First-principles data

hybrid DFT (HSE06) run on NpU₂Cs₃Se₆ (space group #12) finished: theoretical band gap = 0.5 eV
revPBE0 run on ErSb₂O₄Cl (space group #123) finished: theoretical band gap = 2.5 eV
r2SCAN+D3(BJ) run on ordered ZrTe₀.₅Se₀.₅S (space group #6), (1,1) superlattice finished: theoretical band gap = 0.0 eV
hybrid DFT (HSE06) run on SrZn2As2 (space group Pnma) finished: theoretical band gap = 1.1 eV
GW (G0W0 from r2SCAN) run on KVBr6 (space group F-43m) finished: theoretical band gap = 1.9 eV
r2SCAN+D4 run on NaCsPH (space group #156), pressurized to 2 GPa finished: theoretical band gap = 1.8 eV
DFT (LDA) run on HfTiNaTe₄ (space group #8), fixed NaCrHfTe₄ cell finished: theoretical band gap = 0.0 eV
BLYP+D3(BJ) run on Al₃Ga₄Sb₃As₄ (space group #44) finished: theoretical band gap = 0.4 eV
hybrid DFT (HSE06) run on Tm₃HoTl₄S₈ (space group #166) (remark: 4f levels left out) finished: theoretical band gap = 1.9 eV
DFT (r2SCAN) run on CaRu2AsP (space group I4mm) finished: theoretical band gap = 0.0 eV
optB88-vdW run on RhSrBaGe (space group #160), biaxial ε∥ = -1%, (0001) plane finished: theoretical band gap = 0.0 eV
GW (G0W0 from r2SCAN) run on SrBa₂Si₆O₁₂N₂ (space group #147) finished: theoretical band gap = 7.5 eV
r2SCAN+U run on ordered Sr₀.₇₅Ca₀.₂₅CuO₂ (space group #47) finished: theoretical band gap = 0.5 eV
r2SCAN+D4 run on ordered Mg₀.₅Cd₀.₅S₀.₂₅Se₀.₇₅ (space group #156), +2% (112̄0) biaxial strain, out-of-plane dimension fixed finished: theoretical band gap = 1.6 eV
hybrid DFT (HSE06) run on ordered Mg₀.₂₅Zn₀.₇₅Se (space group #121) finished: theoretical band gap = 2.6 eV
DFT (r2SCAN) run on Hg₂La (space group #191) finished: theoretical band gap = 0.0 eV